DFT results

## Ga$_{3}$Fe$_{2}$ (P$\bar{3}$m1)
r2SCAN results
energy given off on taking up solid S: 1.481 eV per S atom
mass that the first step takes up as S: 23.3 %